Calculations on holes in CuScSeS [C2/m] with r2SCAN + SOC (remark: The undoped crystal's own electrons and holes change the coefficient by 10 μV/K or more up to 10¹⁸ per cm³ at 900 K, and the second set's often at heavier doping and lower temperature too. Those values hang on the gap, and on giving electrons and holes the same relaxation time. r2SCAN usually makes a gap too narrow. HSE06 gives these bands a gap of 1.63 eV) yield a (S²σ/τ)_max at T = 300 K subject to abs(S) ≥ 100 μV/K of 3.4 ×10¹⁰ W/(m K² s).
With r2SCAN + SOC, we obtain for MnCuAu2 [P4/mmm] a MAE/V of -5.10 MJ/m³, a MCA energy of -2.0 meV per magnetic atom and a magnetic polarization J (spin only) of 0.81 T.
Calculations on copper substituting for zinc (Cu_Zn) in pyrite-type ZnO2 with the study of a defect (r2SCAN, against HSE06's band edges) yield a mid-gap defect formation energy in the most favourable chemical-potential limit of -0.24 eV.
Calculations on Y4Mg3Ag10 [Cmce] with DFT-r2SCAN (remark: metallic, and in good metals electrons carry most of the heat) yield a bulk/shear modulus ratio of 2.73, a longitudinal wave speed cL of 4.03 km/s, a transverse speed of sound of 2.00 km/s, a Debye-averaged speed of sound of 2.25 km/s, a characteristic Debye temperature Θ of 244 K and a κph,min of 0.59 W m-1 K-1.
With DFT-HSE06, we obtain for Sr3BiO6 [R-3] a computed bandgap Eg for a single spin orientation of 3.83 eV.
Calculations on Hf6FeTe2 [P-62m] with r2SCAN + SOC yield a MAE/V of 0.19 MJ/m³ and a MCA energy of 0.22 meV per magnetic atom.
With r2SCAN + SOC, we obtain for VS2 [P6_3mc] a MAE/V of -0.34 MJ/m³, a MCA energy of -0.11 meV per magnetic atom and a magnetic polarization J (spin only) of 0.22 T.
Calculations on δ-Al3Ni2 (uniaxial strain ε = -3% along [11-20]) with MACE-MPA-0 (machine-learned potential) (remark: without LO-TO splitting) yield a highest optical phonon frequency at Γ of 374 cm-1.
With DFT-r2SCAN, we obtain for Ba2BiIrO6 [R-3] a rigidity modulus of 42 GPa and an E-modulus of 115 GPa.
Calculations on Mg2MnWO6 [P2_1/c] with r2SCAN+U yield a mean net atomic charge of Mg from Bader analysis of 1.77 e, a mean net atomic charge of Mn from Bader analysis of 1.57 e, a mean net atomic charge of W from Bader analysis of 3.21 e and a mean net atomic charge of O from Bader analysis of -1.39 e.
With DFT-PBEsol, we obtain for ordered SnS0.6Se0.4 [C2/m] a V/N of 24.7 Å³/atom.
With DFT-HSE06, we obtain for CsCuFe2Cl8 [C2/m] a computed band gap of 1.65 eV.